Computed values

We ran r2SCAN+rVV10 on BaSr2Bi2 in P-3m1, trigonal and found that its calculated hydrostatic deformation potential of the lowest direct gap (dE/d ln V) is 0.26 eV and its K is 21.6 GPa.
We ran DFT (r2SCAN) on europium(II) thiocyanate (Eu(SCN)2) in C2/c, monoclinic and found that its calculated hydrostatic deformation potential of the lowest direct gap (dE/d ln V) is 1.77 eV, its d(log moment)/d(log volume) is -0.01 and its K is 27.0 GPa.
When SrB2S4 in R-3 is calculated with DFT (r2SCAN), the calculated hydrostatic deformation potential of the lowest direct gap (dE/d ln V) is 2.38 eV and the K is 24.1 GPa.
We ran DFT (r2SCAN) on YOsH5 in Cmcm, orthorhombic and found that its calculated hydrostatic deformation potential of the lowest direct gap (dE/d ln V) is -0.33 eV and its K is 91.6 GPa.